Simulation summary

[r2SCAN] Ca₃In₁₂Sn in P4/mmm, No. 123: unscreened plasma energy of the conduction electrons = 5.44 eV, minimum unscreened plasma energy over polarizations = 4.28 eV, lowest plasmon frequency = 11.49 eV, −Re(ε)/Im(ε) at a wavelength of 633 nm = 2.0, α_s (opaque sample) = 15 %, visible transmittance T_vis at a film thickness of 10 nm = 20 %
[r2SCAN] ScTiCu₄Al₂ in I4₁/amd, No. 141: unscreened plasma energy of the conduction electrons = 4.21 eV, minimum unscreened plasma energy over polarizations = 4.08 eV, lowest plasmon frequency = 14.94 eV, −Re(ε)/Im(ε) at a wavelength of 633 nm = 0.04, α_s (opaque sample) = 48 %, visible transmittance T_vis at a film thickness of 10 nm = 35 %
[r2SCAN] MgAg in Pnma: unscreened plasma energy of the conduction electrons = 7.22 eV, minimum unscreened plasma energy over polarizations = 6.32 eV, lowest plasmon frequency = 8.34 eV, −Re(ε)/Im(ε) at a wavelength of 633 nm = 2.1, α_s (opaque sample) = 19 %, visible transmittance T_vis at a film thickness of 10 nm = 34 %
[r2SCAN] LaAg₃Ga in Cm, No. 8: unscreened plasma energy of the conduction electrons = 3.51 eV, minimum unscreened plasma energy over polarizations = 3.17 eV, lowest plasmon frequency = 10.48 eV, −Re(ε)/Im(ε) at a wavelength of 633 nm = 0.57, α_s (opaque sample) = 37 %, visible transmittance T_vis at a film thickness of 10 nm = 32 %
[r2SCAN] ScZr2Pd9 in P4/mmm: unscreened plasma energy of the conduction electrons = 3.54 eV, minimum unscreened plasma energy over polarizations = 3.36 eV, lowest plasmon frequency = 9.29 eV, α_s (opaque sample) = 45 %, visible transmittance T_vis at a film thickness of 10 nm = 7 %, hyperbolic bandwidth = 0.00 eV
[r2SCAN] Sr₂PtZnN in P2₁/m, No. 11: unscreened plasma energy of the conduction electrons = 3.17 eV, minimum unscreened plasma energy over polarizations = 1.45 eV, α_s (opaque sample) = 60 %, visible transmittance T_vis at a film thickness of 10 nm = 40 %, hyperbolic bandwidth = 0.66 eV, average interband ε₂ between 800 and 2500 nm = 5.7
[r²SCAN+rVV10] La₂AsSe in I4₁/amd, No. 141: unscreened plasma energy of the conduction electrons = 4.18 eV, minimum unscreened plasma energy over polarizations = 3.99 eV, lowest plasmon frequency = 1.45 eV, spectral width of the transmission window above the plasmon = 0.40 eV, α_s (opaque sample) = 59 %, visible transmittance T_vis at a film thickness of 10 nm = 62 %
[r2SCAN] Ru2HfGa in P4/mmm: unscreened plasma energy of the conduction electrons = 4.88 eV, minimum unscreened plasma energy over polarizations = 4.54 eV, lowest plasmon frequency = 16.71 eV, α_s (opaque sample) = 50 %, visible transmittance T_vis at a film thickness of 10 nm = 21 %, hyperbolic bandwidth = 0.00 eV
[r2SCAN] NbRh4Pt4 in I4/mmm: unscreened plasma energy of the conduction electrons = 5.50 eV, −Re(ε)/Im(ε) at a wavelength of 633 nm = 0.20, α_s (opaque sample) = 28 %, visible transmittance T_vis at a film thickness of 10 nm = 10 %, hyperbolic bandwidth = 0.00 eV, average interband ε₂ between 800 and 2500 nm = 71
[r2SCAN] YVSi in P4/nmm: unscreened plasma energy of the conduction electrons = 3.09 eV, minimum unscreened plasma energy over polarizations = 1.88 eV, lowest plasmon frequency = 16.01 eV, α_s (opaque sample) = 50 %, visible transmittance T_vis at a film thickness of 10 nm = 25 %, hyperbolic bandwidth = 0.00 eV
[r2SCAN] HfRh₅Ge in P4/mmm, No. 123: unscreened plasma energy of the conduction electrons = 4.85 eV, minimum unscreened plasma energy over polarizations = 4.79 eV, lowest plasmon frequency = 22.06 eV, −Re(ε)/Im(ε) at a wavelength of 633 nm = 0.09, α_s (opaque sample) = 38 %, visible transmittance T_vis at a film thickness of 10 nm = 22 %
[r2SCAN] BaOs4Sb12 in Im-3: unscreened plasma energy of the conduction electrons = 1.98 eV, lowest plasmon frequency = 15.17 eV, α_s (opaque sample) = 57 %, visible transmittance T_vis at a film thickness of 10 nm = 20 %, average interband ε₂ between 800 and 2500 nm = 7.6